DFT results

We ran r2SCAN on Ag<sub>2</sub>PdF<sub>4</sub> in No. 139 and found that its vibrational contribution to the entropy at 50 K is 45.5 J/(mol K), its vibrational contribution to the entropy at 100 K is 103.6 J/(mol K), its vibrational contribution to the entropy at 200 K is 190.4 J/(mol K), its vibrational contribution to the entropy at 298 K is 249.9 J/(mol K), its vibrational contribution to the entropy at 600 K is 364.7 J/(mol K) and its vibrational contribution to the entropy at 1000 K is 452.2 J/(mol K).
When Sr<sub>6</sub>N<sub>2</sub>Te<sub>3</sub> in No. 167 is calculated with r2SCAN+rVV10, the vibrational contribution to the entropy at 50 K is 62 J/(mol K), the vibrational contribution to the entropy at 100 K is 169 J/(mol K), the vibrational contribution to the entropy at 200 K is 322 J/(mol K), the vibrational contribution to the entropy at 298 K is 422 J/(mol K), the vibrational contribution to the entropy at 600 K is 608 J/(mol K) and the vibrational contribution to the entropy at 1000 K is 747 J/(mol K).
When Na<sub>2</sub>Ti<sub>3</sub>Cl<sub>8</sub> in No. 12 is calculated with r2SCAN+U, the vibrational contribution to the entropy at 50 K is 44 J/(mol K), the vibrational contribution to the entropy at 100 K is 146 J/(mol K), the vibrational contribution to the entropy at 200 K is 317 J/(mol K), the vibrational contribution to the entropy at 298 K is 434 J/(mol K), the vibrational contribution to the entropy at 600 K is 654 J/(mol K) and the vibrational contribution to the entropy at 1000 K is 818 J/(mol K).
We ran r2SCAN+U on Cu<sub>2</sub>NiSiO<sub>5</sub> in No. 12 and found that its vibrational contribution to the entropy at 50 K is 9.0 J/(mol K), its vibrational contribution to the entropy at 100 K is 37.8 J/(mol K), its vibrational contribution to the entropy at 200 K is 103.5 J/(mol K), its vibrational contribution to the entropy at 298 K is 162.0 J/(mol K), its vibrational contribution to the entropy at 600 K is 291.6 J/(mol K) and its vibrational contribution to the entropy at 1000 K is 398.7 J/(mol K).
When Na<sub>2</sub>TcBr<sub>6</sub> in No. 14 is calculated with r2SCAN+rVV10, the vibrational contribution to the entropy at 50 K is 70.2 J/(mol K), the vibrational contribution to the entropy at 100 K is 168.3 J/(mol K), the vibrational contribution to the entropy at 200 K is 302.4 J/(mol K), the vibrational contribution to the entropy at 298 K is 387.0 J/(mol K), the vibrational contribution to the entropy at 600 K is 541.8 J/(mol K) and the vibrational contribution to the entropy at 1000 K is 655.2 J/(mol K).
When Ti<sub>4</sub>N<sub>3</sub> in No. 65 is calculated with r2SCAN, the vibrational contribution to the entropy at 50 K is 2.1 J/(mol K), the vibrational contribution to the entropy at 100 K is 16.1 J/(mol K), the vibrational contribution to the entropy at 200 K is 62.3 J/(mol K), the vibrational contribution to the entropy at 298 K is 107.8 J/(mol K), the vibrational contribution to the entropy at 600 K is 210.7 J/(mol K) and the vibrational contribution to the entropy at 1000 K is 295.4 J/(mol K).
We ran r2SCAN+rVV10 on ordered Ba<sub>0.2</sub>Sr<sub>0.8</sub>S in No. 71 and found that its vibrational contribution to the entropy at 50 K is 6.8 J/(mol K), its vibrational contribution to the entropy at 100 K is 23.6 J/(mol K), its vibrational contribution to the entropy at 200 K is 51.2 J/(mol K), its vibrational contribution to the entropy at 298 K is 69.6 J/(mol K), its vibrational contribution to the entropy at 600 K is 103.4 J/(mol K) and its vibrational contribution to the entropy at 1000 K is 128.8 J/(mol K).
When Sc<sub>2</sub>V<sub>2</sub>O<sub>7</sub> in No. 2 is calculated with r2SCAN+U, the vibrational contribution to the entropy at 50 K is 9 J/(mol K), the vibrational contribution to the entropy at 100 K is 40 J/(mol K), the vibrational contribution to the entropy at 200 K is 120 J/(mol K), the vibrational contribution to the entropy at 298 K is 192 J/(mol K), the vibrational contribution to the entropy at 600 K is 355 J/(mol K) and the vibrational contribution to the entropy at 1000 K is 488 J/(mol K).
When BaCo(PO4)2 in R-3 is calculated with r2SCAN+U, the vibrational contribution to the entropy at 50 K is 16 J/(mol K), the vibrational contribution to the entropy at 100 K is 52 J/(mol K), the vibrational contribution to the entropy at 200 K is 130 J/(mol K), the vibrational contribution to the entropy at 298 K is 199 J/(mol K), the vibrational contribution to the entropy at 600 K is 361 J/(mol K) and the vibrational contribution to the entropy at 1000 K is 502 J/(mol K).
We ran r2SCAN+rVV10 on defect chalcopyrite mercury gallium telluride (HgGa2Te4) in No. 82 and found that its vibrational contribution to the entropy at 50 K is 63.7 J/(mol K), its vibrational contribution to the entropy at 100 K is 141.4 J/(mol K), its vibrational contribution to the entropy at 200 K is 245.7 J/(mol K), its vibrational contribution to the entropy at 298 K is 312.2 J/(mol K), its vibrational contribution to the entropy at 600 K is 431.9 J/(mol K) and its vibrational contribution to the entropy at 1000 K is 520.8 J/(mol K).
When Na4CdP2 in R-3m is calculated with r2SCAN+rVV10, the vibrational contribution to the entropy at 50 K is 30.8 J/(mol K), the vibrational contribution to the entropy at 100 K is 90.3 J/(mol K), the vibrational contribution to the entropy at 200 K is 184.8 J/(mol K), the vibrational contribution to the entropy at 298 K is 248.5 J/(mol K), the vibrational contribution to the entropy at 600 K is 366.8 J/(mol K) and the vibrational contribution to the entropy at 1000 K is 455.0 J/(mol K).
We ran r2SCAN+U on Ba<sub>3</sub>Zr<sub>2</sub>VO<sub>9</sub> in No. 12 and found that its vibrational contribution to the entropy at 50 K is 24 J/(mol K), its vibrational contribution to the entropy at 100 K is 94 J/(mol K), its vibrational contribution to the entropy at 200 K is 237 J/(mol K), its vibrational contribution to the entropy at 298 K is 351 J/(mol K), its vibrational contribution to the entropy at 600 K is 585 J/(mol K) and its vibrational contribution to the entropy at 1000 K is 770 J/(mol K).
We ran r2SCAN on CuBS2 in P21 and found that its vibrational contribution to the entropy at 50 K is 9.6 J/(mol K), its vibrational contribution to the entropy at 100 K is 29.6 J/(mol K), its vibrational contribution to the entropy at 200 K is 66.8 J/(mol K), its vibrational contribution to the entropy at 298 K is 96.0 J/(mol K), its vibrational contribution to the entropy at 600 K is 156.8 J/(mol K) and its vibrational contribution to the entropy at 1000 K is 205.2 J/(mol K).
We ran r2SCAN on zircon-type dysprosium arsenate (DyAsO4) and found that its vibrational contribution to the entropy at 50 K is 7.2 J/(mol K), its vibrational contribution to the entropy at 100 K is 30.0 J/(mol K), its vibrational contribution to the entropy at 200 K is 78.6 J/(mol K), its vibrational contribution to the entropy at 298 K is 118.2 J/(mol K), its vibrational contribution to the entropy at 600 K is 205.2 J/(mol K) and its vibrational contribution to the entropy at 1000 K is 277.2 J/(mol K).
We ran r2SCAN on ZnInF6 in R-3 and found that its vibrational contribution to the entropy at 100 K is 64.8 J/(mol K), its vibrational contribution to the entropy at 200 K is 148.8 J/(mol K), its vibrational contribution to the entropy at 298 K is 213.6 J/(mol K), its vibrational contribution to the entropy at 600 K is 342.4 J/(mol K) and its vibrational contribution to the entropy at 1000 K is 442.4 J/(mol K).
When LiIO3 in P42/n is calculated with r2SCAN, the vibrational contribution to the entropy at 50 K is 15.0 J/(mol K), the vibrational contribution to the entropy at 100 K is 38.5 J/(mol K), the vibrational contribution to the entropy at 200 K is 80.0 J/(mol K), the vibrational contribution to the entropy at 298 K is 114.0 J/(mol K), the vibrational contribution to the entropy at 600 K is 187.5 J/(mol K) and the vibrational contribution to the entropy at 1000 K is 248.0 J/(mol K).
When LiRhS<sub>2</sub> in No. 164 is calculated with r2SCAN, the vibrational contribution to the entropy at 50 K is 4.4 J/(mol K), the vibrational contribution to the entropy at 100 K is 21.2 J/(mol K), the vibrational contribution to the entropy at 200 K is 62.4 J/(mol K), the vibrational contribution to the entropy at 298 K is 95.2 J/(mol K), the vibrational contribution to the entropy at 600 K is 160.4 J/(mol K) and the vibrational contribution to the entropy at 1000 K is 210.4 J/(mol K).
When Ga<sub>3</sub>AsSe<sub>3</sub> in No. 8 is calculated with r2SCAN+rVV10, the vibrational contribution to the entropy at 50 K is 33.6 J/(mol K), the vibrational contribution to the entropy at 100 K is 90.3 J/(mol K), the vibrational contribution to the entropy at 200 K is 182.7 J/(mol K), the vibrational contribution to the entropy at 298 K is 246.4 J/(mol K), the vibrational contribution to the entropy at 600 K is 364.0 J/(mol K) and the vibrational contribution to the entropy at 1000 K is 452.2 J/(mol K).
We ran r2SCAN on GdRh<sub>3</sub>C in No. 221 and found that its vibrational contribution to the entropy at 50 K is 17.5 J/(mol K), its vibrational contribution to the entropy at 100 K is 58.5 J/(mol K), its vibrational contribution to the entropy at 200 K is 122.0 J/(mol K), its vibrational contribution to the entropy at 298 K is 165.5 J/(mol K), its vibrational contribution to the entropy at 600 K is 248.5 J/(mol K) and its vibrational contribution to the entropy at 1000 K is 311.0 J/(mol K).
When Tl<sub>2</sub>GeSe<sub>3</sub> in No. 2 is calculated with r2SCAN+rVV10, the vibrational contribution to the entropy at 50 K is 82.2 J/(mol K), the vibrational contribution to the entropy at 100 K is 154.2 J/(mol K), the vibrational contribution to the entropy at 200 K is 244.2 J/(mol K), the vibrational contribution to the entropy at 298 K is 301.2 J/(mol K), the vibrational contribution to the entropy at 600 K is 403.8 J/(mol K) and the vibrational contribution to the entropy at 1000 K is 480.0 J/(mol K).
We ran r2SCAN+U on BiCrTiO6 in P42nm and found that its vibrational contribution to the entropy at 50 K is 8.1 J/(mol K), its vibrational contribution to the entropy at 100 K is 32.4 J/(mol K), its vibrational contribution to the entropy at 200 K is 97.2 J/(mol K), its vibrational contribution to the entropy at 298 K is 157.5 J/(mol K), its vibrational contribution to the entropy at 600 K is 291.6 J/(mol K) and its vibrational contribution to the entropy at 1000 K is 400.5 J/(mol K).
We ran r2SCAN on Ca<sub>2</sub>BiO<sub>2</sub>(AsO<sub>4</sub>) in No. 36 and found that its vibrational contribution to the entropy at 50 K is 20 J/(mol K), its vibrational contribution to the entropy at 100 K is 64 J/(mol K), its vibrational contribution to the entropy at 200 K is 152 J/(mol K), its vibrational contribution to the entropy at 298 K is 223 J/(mol K), its vibrational contribution to the entropy at 600 K is 374 J/(mol K) and its vibrational contribution to the entropy at 1000 K is 496 J/(mol K).
We ran r2SCAN+rVV10 on CaIn<sub>2</sub>Se<sub>4</sub> in No. 66 and found that its vibrational contribution to the entropy at 50 K is 44.8 J/(mol K), its vibrational contribution to the entropy at 100 K is 115.5 J/(mol K), its vibrational contribution to the entropy at 200 K is 217.0 J/(mol K), its vibrational contribution to the entropy at 298 K is 282.8 J/(mol K), its vibrational contribution to the entropy at 600 K is 401.8 J/(mol K) and its vibrational contribution to the entropy at 1000 K is 490.7 J/(mol K).
We ran r2SCAN on Sr(BH4)2 in Pbcn and found that its vibrational contribution to the entropy at 50 K is 15 J/(mol K), its vibrational contribution to the entropy at 100 K is 43 J/(mol K), its vibrational contribution to the entropy at 200 K is 96 J/(mol K), its vibrational contribution to the entropy at 298 K is 138 J/(mol K), its vibrational contribution to the entropy at 600 K is 236 J/(mol K) and its vibrational contribution to the entropy at 1000 K is 336 J/(mol K).